Calculated properties

tetragonal Y2Pt4Al3Ge (space group P-4m2, No. 115)
functional: r2SCAN meta-GGA
states at the Fermi level per eV per atom of its element (Y 4d): 0.56
states at the Fermi level per eV per atom of its element (Pt 5d): 0.17
states at the Fermi level per eV per atom of its element (Al 3p): 0.30
states at the Fermi level per eV per atom of its element (Ge 4s): 0.008
states at the Fermi level per eV per atom of its element (Ge 4p): 0.17

rhombohedral La8As3Se5 (space group R-3m, No. 166)
functional: r2SCAN+rVV10
states at the Fermi level per eV per atom of its element (La 5d): 0.53
states at the Fermi level per eV per atom of its element (La 4f): 0.10
states at the Fermi level per eV per atom of its element (As 4s): 0.001
states at the Fermi level per eV per atom of its element (As 4p): 0.057
states at the Fermi level per eV per atom of its element (Se 4p): 0.050

orthorhombic NiRh5Ir6 (space group Immm, No. 71)
functional: r2SCAN meta-GGA
states at the Fermi level per eV per atom of its element (Ni 3d): 1.24
states at the Fermi level per eV per atom of its element (Rh 4d): 1.09
states at the Fermi level per eV per atom of its element (Ir 5d): 1.04

SrMg22Zn6 (space group Fm-3m)
functional: r2SCAN meta-GGA
states at the Fermi level per eV per atom of its element (Sr 4d): 1.21
states at the Fermi level per eV per atom of its element (Zn 3d): 0.004

monoclinic CuAu3GaAl (space group P21/m, No. 11)
functional: r2SCAN meta-GGA
states at the Fermi level per eV per atom of its element (Cu 3d): 0.084
states at the Fermi level per eV per atom of its element (Au 5d): 0.069
states at the Fermi level per eV per atom of its element (Ga 4s): 0.11
states at the Fermi level per eV per atom of its element (Ga 4p): 0.32
states at the Fermi level per eV per atom of its element (Al 3p): 0.27

orthorhombic Mg2InN (space group Cmcm, No. 63)
functional: r2SCAN meta-GGA
states at the Fermi level per eV per atom of its element (In 5s): 0.058
states at the Fermi level per eV per atom of its element (In 5p): 0.29
states at the Fermi level per eV per atom of its element (N 2p): 0.037

Sr2MgPt2In3 (space group Cm)
functional: r2SCAN meta-GGA
states at the Fermi level per eV per atom of its element (Sr 4d): 0.35
states at the Fermi level per eV per atom of its element (Pt 5d): 0.18
states at the Fermi level per eV per atom of its element (In 5s): 0.050
states at the Fermi level per eV per atom of its element (In 5p): 0.51

tetragonal Pd5BiSb (space group P4/mmm, No. 123)
functional: r2SCAN meta-GGA
states at the Fermi level per eV per atom of its element (Pd 4d): 0.51
states at the Fermi level per eV per atom of its element (Bi 6s): 0.10
states at the Fermi level per eV per atom of its element (Bi 6p): 0.88
states at the Fermi level per eV per atom of its element (Sb 5s): 0.14
states at the Fermi level per eV per atom of its element (Sb 5p): 0.58